At the HSE06 level, monoclinic RuO5S (C2/c) shows a clamped-ion dielectric permittivity ε(∞) of 9.14, a refractive index n of 3.02, a refractive index anisotropy (Δn) of 2.596, a reflectance in the transparent region below the gap of 0.253 and an electronic polarisability of 14.0 Å³ per formula unit. According to r2SCAN+rVV10 with HSE06 band edges, a H interstitial (H(i)) in tetragonal Ba2OTe (P4/nmm) (in the growth that favours it most) has a formation energy in the +1 charge state with the Fermi level at the valence band maximum of -0.93 eV and a formation energy in the -1 charge state with the Fermi level at the valence band maximum of 3.17 eV. According to r2SCAN, CaLaPdPt (Amm2) has a mean interband ε″ (800–2500 nm) of 20. At the r2SCAN level, Hf2ZnN (R-3m) shows a n(Hf 5d) per atom summed over filled states of 2.9, a band center ε_5d − E_F of occupied Hf states of -2.86 eV, a n(Zn 3d) per atom summed over filled states of 9.9, a band center ε_3d − E_F of occupied Zn states of -7.17 eV, a n(N 2p) per atom summed over filled states of 4.1 and a band center ε_2p − E_F of occupied N states of -5.74 eV. At the MACE-MPA-0 (machine-learned potential) level, tetragonal Ga4RhLa2Ge2 (I4/mmm) shows a lowest q = 0 optical phonon frequency ν_opt (minus sign if imaginary) of 62.74 cm-1. At the r2SCAN level, tetragonal Ir6ZrSc (P4/mmm) shows a 400–700 nm absorption cross section per volume of a sphere in water in the small-particle limit of 12 μm²/μm³ and a 700–1350 nm absorption cross section per volume of a sphere in water in the small-particle limit of 3.9 μm²/μm³. According to HSE06 + spin-orbit coupling, free holes in orthorhombic NbO5P (Pna21) has a Seebeck coefficient α for a doping density of 1e+18/cm³ at 600 K of 754 μV/K, a Seebeck coefficient α for a doping density of 1e+19/cm³ at 600 K of 556 μV/K, a Seebeck coefficient α for a doping density of 1e+20/cm³ at 600 K of 357 μV/K and a Seebeck coefficient α for a doping density of 1e+21/cm³ at 600 K of 159 μV/K. According to r2SCAN, LaSbO4 (Cmmm) has an electron effective mass m* of 0.39 mₑ. At the r2SCAN level, rhombohedral Ge2Si3C2 (R3m) shows an average DOS within approximately ±0.4 eV of the Fermi level of 0.124 states/eV per atom. According to PET-OMat-S+D3(BJ) (machine-learned potential), HP-Bi2O3 (remark: without LO-TO splitting) has a highest phonon wavenumber at q = 0 (without LO–TO splitting) of 546 cm-1. At the r2SCAN level, hexagonal Ga2Cd3HgY3 (P-62m) shows a principal EFG component V_zz at the Y site of -4.60 ×10²¹ V/m², a quadrupole asymmetry parameter for yttrium of 0.58, a principal EFG component V_zz at the Cd site of 3.35 ×10²¹ V/m², a quadrupole asymmetry parameter for cadmium of 0.35, a principal EFG component V_zz at the Ga site of -6.20 ×10²¹ V/m² and a quadrupole asymmetry parameter for gallium of 0.00. According to vdW-DF3-opt1, cubic Zn2CuZr (F-43m) (on the lattice of ZrAuZn2) has an average DOS within approximately ±0.2 eV of the Fermi level of 0.392 states/eV per atom and an average Fermi velocity of 6.049 10⁵ m/s.